First-principles data

1. PbBeZn₂Te₄ (space group No. 156): LDA (remark: doubtful: the gap is so narrow that the bands may be inverted) hole eff. mass (directional harmonic avg.) 0.319 m₀
2. O3-type NaCrS₂, for T = 300 K: r2SCAN cubic-to-harmonic force ratio in percent at classical thermal displacements 17, four-phonon share of heat-carrying phonon scattering in per cent 14, wave-like tunneling share of κL in percent 2
3. Ba4PBiO (space group I4mm): r2SCAN (remark: without LO-TO splitting) highest optical phonon frequency at Γ 282 cm-1
4. C₁₀H₁₆CaCuO₁₀ (space group No. 2): r2SCAN+rVV10 site-projected magnetic moment of Cu 0.66 Bohr magnetons
5. ordered Sn₀.₂₅Ge₀.₇₅Br₂ (space group No. 166): r2SCAN+rVV10 shifted to the HSE06 gap no(589 nm) 2.58, refractive index at 589 nm for light polarized along c 2.48
6. Sc₂CuAg (space group No. 123): r2SCAN formation energy -0.27 eV/atom
7. CrCuTe4 (space group P2/m): r2SCAN density of states within about 0.2 eV of the Fermi energy 0.285 states/eV per atom, spin polarisation in the vicinity of the Fermi level -23.31 %, largest local magnetic moment (spin contribution) 3.172 Bohr magnetons
8. Ti₄SnC₃ (space group No. 194): r2SCAN Im ε_inter at ħω = 3 eV 17, Im ε_inter at ħω = 5 eV 10
9. Ti₂CoNi (space group No. 139): r2SCAN single-crystal elastic constant C33 220.1 GPa, single-crystal elastic constant C44 59.74 GPa, νH 0.402, longitudinal acoustic velocity (polycrystalline average) 5.629 km/s, aggregate shear-wave velocity VS 2.281 km/s, Debye temperature (elastic) 325.6 K
10. K₂Ni₃F₈ (space group No. 12), for T = 300 K: r2SCAN+U heat-carrier mean free path (median) 23 nm, κ-weighted median phonon speed 2.3 km/s, τ_median of heat-conducting phonons 8.1 ps
11. NiV9O15 (space group P-1): HSE06 calculated electronic band gap 0.00 eV
12. Ba₃PtSe₂ (space group No. 71): r2SCAN+rVV10 formation energy -1.81 eV/atom
13. rock-salt MgO, migration of the P interstitial, singly negative: RPA+ on HSE06's orbitals (remark: this method missed its lab check) 3D migration barrier 1.26 eV
14. C₉H₁₄N₄NiS₄ (space group No. 2): r2SCAN+rVV10 per-atom electron population of the occupied H(1s) states 0.6, occupied H 1s band center relative to the valence band maximum -5.86 eV, per-atom electron population of the occupied S(3p) states 4.0, occupied S 3p band center relative to the valence band maximum -3.29 eV
15. SrY2Se4 (space group Pnma): HSE06 calculated minimum direct energy gap 2.22 eV
16. Li2GeO3 (space group Cmc21), at 600 K: r2SCAN lattice thermal conductivity along the a axis within a single 100 nm grain 3.3 W/(m K), b-axis lattice thermal conductivity of a single 100 nm grain 4.2 W/(m K), lattice thermal conductivity along the c axis within a single 100 nm grain 6.2 W/(m K)
17. TlTcHBr₆ (space group No. 1): r2SCAN+rVV10 Tc spin moment magnitude (with SOC) 2.10 Bohr magnetons
18. Ag₉Ge₂O₈(NO₃) (space group No. 1): r2SCAN + spin-orbit coupling SOC-induced valence-band spin splitting 3 meV, SOC-induced conduction-band spin splitting 0.00 meV
19. NaY(PO₄)F (space group No. 12), S-on-F substitution (S_F): r2SCAN with HSE06 band edges (remark: further charges may be stable) spectral width of the emission at T = 300 K (e⁻ capture, initial q = 0) 0.75 eV
20. VRu (space group No. 74): PBEsol formation energy -0.22 eV/atom
21. LaAgGa2 (space group R-3m): r2SCAN lowest ω_opt(Γ) (< 0 if imaginary) 86.04 cm-1
22. C18H13BrSe (space group P-1): r2SCAN+rVV10 energy separation ΔE to the next valence band 0.00 eV
23. CuCo₂AuO₄ (space group No. 166), temperature: 300: r2SCAN+U lattice thermal conductivity along the c axis at 300 K (BTE, r2SCAN+U) 43.22 W/(m K)
24. Ba₃Sr₃Au₄Al₄O₁₀ (space group No. 146): r2SCAN calculated minimum direct energy gap 2.16 eV